Calculated properties

LaCoC [P21/c] was studied in DFT-r2SCAN, where its L* equals 77, its redness (a*) equals 0.00, its yellowness (b*) equals 2 and its CIELAB chroma C* equals 2.

Within DFT-r2SCAN, Y2In2AlSn3 [Pmmm] is found to have a L* of 87, a redness (a*) of -1, a yellowness (b*) of 2 and a CIELAB chroma C* of 2.

Sc3AlC3 [Pmma] was studied in DFT-r2SCAN, where its L* equals 69, its redness (a*) equals 4, its yellowness (b*) equals 3 and its CIELAB chroma C* equals 6.

Within DFT-r2SCAN, MgNi3Rh3P4 [P-6m2] is found to have a L* of 75, a redness (a*) of -1, a yellowness (b*) of 1 and a CIELAB chroma C* of 1.

Y4ZrIr5 [P4/mmm] was studied in DFT-r2SCAN, where its L* equals 75, its redness (a*) equals 5, its yellowness (b*) equals 18 and its CIELAB chroma C* equals 19.

Ta4Ir5In [Pmmm] was studied in DFT-r2SCAN, where its L* equals 77, its redness (a*) equals -2, its yellowness (b*) equals -2 and its CIELAB chroma C* equals 3.

Within DFT-r2SCAN, CaPtAs [I41md] is found to have a L* of 71, a redness (a*) of 4, a yellowness (b*) of 6 and a CIELAB chroma C* of 7.

VMnFeSi [F-43m] was studied in DFT-r2SCAN, where its L* equals 84, its redness (a*) equals 0.00, its yellowness (b*) equals -1 and its CIELAB chroma C* equals 1.

Within DFT-r2SCAN, TiPdPt [Pnma] is found to have a L* of 78, a redness (a*) of 1, a yellowness (b*) of 2 and a CIELAB chroma C* of 2.

U2Co2Sn [P4/mbm] was studied in DFT-r2SCAN, where its L* equals 80, its redness (a*) equals 0.00, its yellowness (b*) equals 2 and its CIELAB chroma C* equals 2.

CaRhSn3 [I4mm] was studied in DFT-r2SCAN, where its L* equals 79, its redness (a*) equals -2, its yellowness (b*) equals 0.00 and its CIELAB chroma C* equals 2.

MgZr7 [Fm-3m] was studied in DFT-r2SCAN, where its L* equals 79, its redness (a*) equals 2, its yellowness (b*) equals 2 and its CIELAB chroma C* equals 3.

PtRh5Se8 [F-43m] was studied in DFT-r2SCAN, where its L* equals 75, its redness (a*) equals -2, its yellowness (b*) equals 3 and its CIELAB chroma C* equals 3.

LaAu2In3 [C2/m] was studied in DFT-r2SCAN, where its L* equals 84, its redness (a*) equals 0.00, its yellowness (b*) equals 4 and its CIELAB chroma C* equals 4.

Within DFT-r2SCAN, NdScSi [I4/mmm] is found to have a L* of 74, a redness (a*) of 2, a yellowness (b*) of 1 and a CIELAB chroma C* of 3.

Cu3Al [Pnma] was studied in DFT-r2SCAN, where its L* equals 87, its redness (a*) equals 3, its yellowness (b*) equals 27 and its CIELAB chroma C* equals 27.

BaSnSb2 [I4/mcm] was studied in r²SCAN+rVV10, where its L* equals 73, its redness (a*) equals 2, its yellowness (b*) equals -1 and its CIELAB chroma C* equals 2.

Y8NTe4S3 [R-3m] was studied in DFT-r2SCAN, where its L* equals 67, its redness (a*) equals 3, its yellowness (b*) equals 14 and its CIELAB chroma C* equals 14.

Within DFT-r2SCAN, Ni3Ga2Al2 [R-3m] is found to have a L* of 72, a redness (a*) of 6, a yellowness (b*) of 5 and a CIELAB chroma C* of 8.

Within DFT-r2SCAN, WCo3 [P-6m2] is found to have a L* of 86, a redness (a*) of -1, a yellowness (b*) of 4 and a CIELAB chroma C* of 4.

Within DFT-r2SCAN, AgGa8Al2 [P4/mmm] is found to have a L* of 96, a redness (a*) of 0.00, a yellowness (b*) of -1 and a CIELAB chroma C* of 1.

inverse Heusler Fe2NiAl was studied in DFT-r2SCAN, where its L* equals 77, its redness (a*) equals 6, its yellowness (b*) equals -6 and its CIELAB chroma C* equals 8.

ScZr2 [Cmcm] was studied in DFT-r2SCAN, where its L* equals 82, its redness (a*) equals 0.00, its yellowness (b*) equals 1 and its CIELAB chroma C* equals 1.

Ba2CuAu2 [C2/m] was studied in DFT-r2SCAN, where its L* equals 76, its redness (a*) equals 1, its yellowness (b*) equals 10 and its CIELAB chroma C* equals 10.